We ran r²SCAN on rhombohedral CdRh₃Ba₂ (R3̄m) and found that its unit cell volume (hexagonal axes, 18 atoms) is 389.0 Å³.

We ran r²SCAN on tetragonal Pd₂CaSrH₄ (P4mm) and found that its cell volume V is 105.6 Å³ and its number of formula units Z is 1.

When Li2SiO3 (Cmc21) is calculated with PBE0, the cell volume V is 235.2 Å³ and the number of atoms in the cell is 24.

When wurtzite GaP (P63mc) is calculated with BLYP, the unit cell volume is 87.93 Å³, the number of formula units Z is 2 and the volume per atom is 21.98 Å³.

We ran DFT-LDA on orthorhombic KNO₂ (Imm2) and found that its unit-cell volume (Z = 2) is 133.2 Å³.

When rhombohedral As₂TeSe₂ (R3m) is calculated with r2SCAN+rVV10, the unit-cell volume (hexagonal axes, Z = 3) is 371.1 Å³.

We ran r2SCAN+rVV10 on monoclinic CdTl₂Cl₄ (P2₁) and found that its unit-cell volume is 426.3 Å³ and its number of atoms in the cell is 14.

When cubic Sr₃SbI₃ (Pm3̄m) is calculated with r2SCAN+rVV10, the conventional cell volume is 292.4 Å³, the number of atoms in the cell is 7 and the volume per atom is 41.77 Å³.

When CeCu2NpO2S2 (P4mm) is calculated with r²SCAN, the volume of the conventional unit cell is 129.4 Å³, the number of atoms in the cell is 8 and the volume per atom is 16.18 Å³.

When monoclinic CaB₂N₂H₁₀ (C2) is calculated with r2SCAN+rVV10, the unit cell volume (30 atoms) is 239.4 Å³.

When cubic AlRu (P2₁3) is calculated with DFT-LDA, the volume of the conventional unit cell (Z = 4) is 107.5 Å³.

We ran rev-vdW-DF2 on hexagonal MoSeTe (P6₃mc) and found that its unit cell volume (Z = 2) is 136.6 Å³.

When orthorhombic AlNiBa₂N₃ (Pbca) is calculated with r²SCAN, the conventional cell volume (Z = 8) is 1026 Å³.

We ran PET-MAD-S 1.6 (machine-learned potential) on tetragonal GaNaTe₂ (I4/mcm) and found that its unit cell volume is 463.7 Å³ and its number of atoms in the cell is 16.

We ran r2SCAN+D3(BJ) on monoclinic Zr₃Se₂SH₃Cl₃ (Cm) and found that its cell volume is 423.6 Å³ and its number of formula units Z is 2.

We ran WC on trigonal AlGaNSb (P3m1) and found that its cell volume (4 atoms) is 72.08 Å³.

We ran r2SCAN+rVV10 on monoclinic NiHgRb₂Cl₆ (C2/m) and found that its conventional cell volume (40 atoms) is 1008 Å³.

When InGaV2O8 (C2/m) is calculated with GGA-PBEsol, the unit cell volume (24 atoms) is 300.5 Å³ and the volume per atom is 12.52 Å³.

We ran MACE-MPA-0 (machine-learned potential) on Ca2Ir2GaAl (C2/c) and found that its unit-cell volume is 500.5 Å³ and its number of formula units Z is 4.

We ran DFT-LDA on rhombohedral InScN₂ (R3̄m) and found that its volume of the conventional unit cell (hexagonal axes, 12 atoms) is 139.5 Å³.

When NiAuCuIn (P4222) is calculated with r²SCAN, the cell volume is 236.4 Å³ and the number of formula units Z is 4.

We ran GGA-PBEsol on trigonal NbTaC₂ (P3̄m1) and found that its unit-cell volume is 46.28 Å³ and its number of formula units Z is 1.

We ran r2SCAN+rVV10 on anti-Ruddlesden-Popper Ca₄P₂O and found that its volume of the unit cell (Z = 2) is 299.8 Å³.

We ran r²SCAN on tetragonal BiGaCo₂Nb₂ (I4̄2d) and found that its unit cell volume is 406.6 Å³, its number of atoms in the cell is 24 and its volume per atom is 16.94 Å³.

When orthorhombic LuLiO₂ (Pmmn) is calculated with PBE0, the cell volume (8 atoms) is 94.88 Å³.

When wurtzite ZnS (P63mc) is calculated with GGA-PBEsol, the volume of the conventional unit cell is 76.83 Å³ and the number of formula units Z is 2.

When Li3AlGa2O6 (C2/m) is calculated with GGA-PBEsol, the volume of the conventional unit cell (24 atoms) is 194.0 Å³.

We ran MACE-MPA-0 (machine-learned potential) on monoclinic Ti₂CaBaO₆ (Cm) and found that its cell volume is 253.4 Å³ and its number of formula units Z is 2.

When rhombohedral ZnCd₂MgO₄ (R3m) is calculated with r²SCAN, the volume of the conventional unit cell (hexagonal axes) is 334.5 Å³, the number of formula units Z is 3 and the volume per atom is 13.94 Å³.

We ran HSE on cubic InPd₂Y (Fm3̄m) and found that its unit cell volume is 309.6 Å³ and its number of atoms in the cell is 16.

When orthorhombic HfLuNO₂ (Imma) is calculated with GGA-PBEsol, the volume of the unit cell is 250.3 Å³, the number of atoms in the cell is 20 and the volume per atom is 12.52 Å³.

When orthorhombic Cu₂SrSiSe₄ (Ama2) is calculated with r2SCAN+rVV10, the cell volume V is 732.5 Å³ and the number of atoms in the cell is 32.